DFT results

Ba2SrZn [Cmm2]
functional: HSE06
theoretical energy band gap: 0.00 eV

CdAsP [Pna21], (100) surface
functional: r2SCAN
valence band maximum below the vacuum level: 4.81 eV

Rb2CdSnTe4 [I-42m]
functional: evGW0 from r2SCAN
evGW0 direct band gap: 2.54 eV

Pd8Ga2Al [C2/m]
functional: r2SCAN
n(Al 3p) per atom summed over filled states: 2.0
normalized first moment of the occupied Al 3p projected density of states about E_F: -3.70 eV

SrAl2GeO6 [C2/c], Ni on Al's site, in the growth that favours it most
functional: r2SCAN with HSE06 band edges
defect formation energy at the valence band maximum (q = -1): 4.44 eV
defect formation energy at the valence band maximum (q = -2): 10.05 eV
defect formation energy at the valence band maximum (q = -3): 15.79 eV

Sr2P2S6 [P21/c]
functional: r2SCAN
theoretical minimum direct band gap: 3.55 eV

Sc3NiRu2 [Cmmm]
functional: r2SCAN
magnitude of the Ru quadrupole coupling constant: 23.2 MHz
Ru NQR frequency ν_NQR (highest line): 6.69 MHz

SrPr2Sc2O7 [I4/mmm]
functional: r2SCAN
K/μ: 2.05
longitudinal sound velocity: 6.67 km/s
transverse elastic wave velocity v_t: 3.62 km/s
average speed of sound: 4.04 km/s
Debye temperature T_D: 499 K
minimal lattice thermal conductivity (k_min): 1.3 W/(m·K)

Nb2Mn3Ru [C2/m]
functional: r2SCAN
volume per atom: 14.9 Å^3/atom

Ca4Rh3 [C2/c]
functional: r2SCAN
volumetric mass density: 4.55 g/cc
formation energy with respect to competing phases: 20 meV atom⁻¹
cohesive energy (E_coh): 3.88 eV per atom
N(E_F): 0.66 per eV per atom

ZrFe4B2 [P42/mnm]
functional: r2SCAN
Zr-site V_zz: -4.59 ×10²¹ V/m²
electric field gradient asymmetry η at the zirconium nucleus: 0.74
magnitude of the Zr quadrupole coupling constant: 19.5 MHz
Zr NQR frequency ν_NQR (highest line): 5.39 MHz
Fe-site V_zz: -3.93 ×10²¹ V/m²
electric field gradient asymmetry η at the iron nucleus: 0.50

tetragonal spinel manganese orthotitanate
functional: r2SCAN+U
average self-force constant of Mn: 147 N/m
average self-force constant of Ti: 313 N/m
average self-force constant of O: 182 N/m

ZrZn5 [P6/mmm]
functional: r2SCAN
theoretical energy band gap: 0.00 eV

Al3PAs2 [P3m1]
functional: SCAN
theoretical energy band gap: 1.70 eV

In2S3 [R-3c], (0001) surface, ending in In over 3 S, from the bulk band edges
functional: r2SCAN
valence band maximum below the vacuum level: 6.89 eV

NaNO2 [Amm2]
functional: HSEsol
theoretical minimum direct band gap: 3.211 eV
expt.: NaNO2 (Imm2): optical gap = 3.14 eV (293 K)

Mg4SiS6 [Cc]
functional: r2SCAN+SOC
spin-splitting energy ΔE (VB): 0.00 meV
conduction-band spin splitting Δ_c: 0.00 meV

BaCu5GaP2 [P4/mmm]
functional: r2SCAN
D(E_F): 0.25 per eV per atom

Fe2NiPd9 [P4/mmm]
functional: r2SCAN
d_NN(Fe–Pd): 2.69 angstrom
d_NN(Ni–Pd): 2.72 angstrom
shortest Pd–Pd distance: 2.72 angstrom

aluminum hydride [Pnnm]
functional: r2SCAN
u_rms(Al) along a at 298 K: 0.090 angstrom
rms displacement of Al along the b axis at 298 K: 0.096 angstrom
u_rms of Al along c at 298 K: 0.088 angstrom
u_rms(H) along a at 298 K: 0.164 angstrom
rms displacement of H along the b axis at 298 K: 0.173 angstrom
u_rms of H along c at 298 K: 0.168 angstrom

NaS [Cmce]
functional: HSE06
m_e*: 0.62 m₀

Y2Zn5In [Cmcm]
functional: r2SCAN
real permittivity ε′ at 633 nm: -6.0
ε″(633 nm): 16

Mg2SCl2 [R-3m]
functional: rev-vdW-DF2
m_e*: 0.54 m₀

1T-platinum diselenide
functional: r2SCAN+rVV10
bulk modulus K: 46 GPa

SnWO5 [C2]
functional: M06-2X
theoretical energy band gap: 7.03 eV

CaCu2In [Pmma], (001) surface, 14.3 Å film
functional: HISS
remark: doubtful: it includes the strain energy of another functional's geometry
E_surf: 0.70 J/m²

Rb3NpO4(OH)2·3H2O [C2/c], 237Np Mössbauer spectrum
functional: r2SCAN
Np Mössbauer shift δ (w.r.t. NpAl2): -77 mm/s
Np Mössbauer quadrupole coupling constant e²qQ: -132.74 mm/s
Np-site V_zz: -67.8 ×10²¹ V/m²
electric field gradient asymmetry η at the neptunium nucleus: 0.37

anosovite-type tantalum(V) nitride, germanium substitutional on tantalum, at (0, 0.13, 0.56), Wyckoff 8f
functional: r2SCAN with HSE06 band edges
(3+/2+) CTL above the VBM: 0.78 eV
(3+/2+) CTL below the CBM: 1.46 eV

FrPtH [Cmcm]
functional: HSE06
E_f: -0.32 eV per atom

TiPdGe [Pnma], (001) face, terminated by Pd over Ge
functional: r2SCAN
outward shift δz of outer Pd atoms with respect to mid-slab: -0.12 angstrom

barium fluoride [P-62m]
functional: r2SCAN
modulus of rigidity: 27.5 GPa
Young's modulus (Y): 72.7 GPa
Poisson's ratio ν: 0.32
volumetric mass density: 5.46 g/cc
B: 68.3 GPa
universal anisotropy: 0.02
expt.: BaF2 (Fm-3m): Young's modulus = 65.8 GPa, density = 4.89 g/cm³ (printed as specific gravity); BaF2 (cubic, Fm-3m): bulk modulus = 57 GPa (polycrystal, 293 K); BaF2 (fluorite, Fm-3m): Poisson's ratio = 0.31; BaF2 (frankdicksonite, Fm-3m): shear modulus = 25.1 GPa (298 K)

HfSn2GeO8 [C2/m]
functional: LDA
hole effective mass (harmonic mean over directions): 1.627 m₀